Na3Sr3GaP4 (space group P63mc), at 300 K; r2SCAN+rVV10; phonon frequency below which 50% of the heat is carried 39 cm^-1; phonon frequency below which 90% of the heat is carried 114 cm^-1
Nb₃Sb₂Te₅ (space group I4̄3m), at 300 K; DFT-r2SCAN; phonon frequency below which 50% of the heat is carried 49 cm^-1; phonon frequency below which 90% of the heat is carried 97 cm^-1
Y₂Zr₂O₇ (yttrium zirconate) (space group C2/m), at 300 K; DFT-r2SCAN; phonon frequency below which 50% of the heat is carried 52 cm^-1; phonon frequency below which 90% of the heat is carried 257 cm^-1
MgMnTe₂ (space group P4̄m2), at 300 K; r2SCAN+rVV10; phonon frequency below which 50% of the heat is carried 28 cm^-1; phonon frequency below which 90% of the heat is carried 59 cm^-1
MgMnMo₂N₄ (space group P2/c), at 300 K; DFT-r2SCAN; phonon frequency below which 50% of the heat is carried 173 cm^-1; phonon frequency below which 90% of the heat is carried 291 cm^-1
TaRuAs (space group F4̄3m), at 600 K; DFT-r2SCAN; phonon frequency below which 50% of the heat is carried 83 cm^-1; phonon frequency below which 90% of the heat is carried 172 cm^-1
ordered Sr₁.₅Ca₀.₅CuO₃ (space group Cm), at 600 K; DFT-r2SCAN; phonon frequency below which 50% of the heat is carried 72 cm^-1; phonon frequency below which 90% of the heat is carried 203 cm^-1
BaMn₂Sb₂ (space group I4/mmm), at 300 K; r2SCAN+rVV10; phonon frequency below which 50% of the heat is carried 45 cm^-1; phonon frequency below which 90% of the heat is carried 99 cm^-1
orthorhombic perovskite dysprosium cobaltite, at 300 K; r2SCAN+U; phonon frequency below which 50% of the heat is carried 70 cm^-1; phonon frequency below which 90% of the heat is carried 248 cm^-1
CdSnGeAsP (space group P1), at 300 K; DFT-r2SCAN; phonon frequency below which 50% of the heat is carried 36 cm^-1; phonon frequency below which 90% of the heat is carried 85 cm^-1
La(CN2)F (space group Cmcm), at 300 K; DFT-r2SCAN; phonon frequency below which 50% of the heat is carried 66 cm^-1; phonon frequency below which 90% of the heat is carried 224 cm^-1
Ni₃PdSi₄ (space group P2₁/m), at 300 K; DFT-r2SCAN; phonon frequency below which 50% of the heat is carried 66 cm^-1; phonon frequency below which 90% of the heat is carried 135 cm^-1
CaPd(CO₃)₂ (space group R3̄), at 300 K; DFT-r2SCAN; phonon frequency below which 50% of the heat is carried 65 cm^-1; phonon frequency below which 90% of the heat is carried 168 cm^-1
YScO3 (space group Ibca), at 600 K; DFT-r2SCAN; phonon frequency below which 50% of the heat is carried 68 cm^-1; phonon frequency below which 90% of the heat is carried 163 cm^-1
ZnCrN₂ (space group Pna2₁), at 600 K; DFT-r2SCAN; phonon frequency below which 50% of the heat is carried 69 cm^-1; phonon frequency below which 90% of the heat is carried 122 cm^-1
Al₅O₃N₃ (space group Pmm2), at 300 K; DFT-r2SCAN; phonon frequency below which 50% of the heat is carried 146 cm^-1; phonon frequency below which 90% of the heat is carried 333 cm^-1
AgSnTeO₆ (space group C2/c), at 300 K; DFT-r2SCAN; phonon frequency below which 50% of the heat is carried 58 cm^-1; phonon frequency below which 90% of the heat is carried 152 cm^-1
NaSi (space group C2/c), at 300 K; DFT-r2SCAN; phonon frequency below which 50% of the heat is carried 39 cm^-1; phonon frequency below which 90% of the heat is carried 130 cm^-1
Zr2Pd2GaBi (space group I-42d), at 600 K; DFT-r2SCAN; phonon frequency below which 50% of the heat is carried 45 cm^-1; phonon frequency below which 90% of the heat is carried 103 cm^-1
BaHo₂PdO₅ (space group P4/mbm), at 300 K; DFT-r2SCAN; phonon frequency below which 50% of the heat is carried 62 cm^-1; phonon frequency below which 90% of the heat is carried 303 cm^-1
MnAlCrO₄ spinel (space group Imma), at 600 K; r2SCAN+U; phonon frequency below which 50% of the heat is carried 96 cm^-1; phonon frequency below which 90% of the heat is carried 287 cm^-1
X2-scandium oxyorthosilicate, at 300 K; DFT-r2SCAN; phonon frequency below which 50% of the heat is carried 75 cm^-1; phonon frequency below which 90% of the heat is carried 269 cm^-1
K₂LiVO₄ (space group C2/m), at 300 K; DFT-r2SCAN; phonon frequency below which 50% of the heat is carried 57 cm^-1; phonon frequency below which 90% of the heat is carried 204 cm^-1
Sc₂Se₃ (scandium(III) selenide) (space group Immm), at 300 K; DFT-r2SCAN; phonon frequency below which 50% of the heat is carried 52 cm^-1; phonon frequency below which 90% of the heat is carried 150 cm^-1
InGeAsS (space group P3m1), at 600 K; r2SCAN+rVV10; phonon frequency below which 50% of the heat is carried 57 cm^-1; phonon frequency below which 90% of the heat is carried 107 cm^-1
IrGeP (space group Pmn2₁), at 600 K; DFT-r2SCAN; phonon frequency below which 50% of the heat is carried 84 cm^-1; phonon frequency below which 90% of the heat is carried 160 cm^-1
ScMoO4 (space group Pbcn), at 600 K; r2SCAN+U; phonon frequency below which 50% of the heat is carried 79 cm^-1; phonon frequency below which 90% of the heat is carried 222 cm^-1
K₂Zn₂Si₈O₁₉ (space group C2), at 300 K; DFT-r2SCAN; phonon frequency below which 90% of the heat is carried 420 cm^-1
NiPd₃Si₄ (space group P2₁/m), at 600 K; DFT-r2SCAN; phonon frequency below which 50% of the heat is carried 59 cm^-1; phonon frequency below which 90% of the heat is carried 138 cm^-1
P₂S₇ (space group P1̄), at 300 K; r2SCAN+rVV10; phonon frequency below which 50% of the heat is carried 41 cm^-1; phonon frequency below which 90% of the heat is carried 166 cm^-1
MgCoSiO₄ (space group Pnma), at 600 K; r2SCAN+U; phonon frequency below which 50% of the heat is carried 91 cm^-1; phonon frequency below which 90% of the heat is carried 307 cm^-1
RuO(PO₄) (space group C2/c), at 300 K; DFT-r2SCAN; phonon frequency below which 50% of the heat is carried 74 cm^-1; phonon frequency below which 90% of the heat is carried 319 cm^-1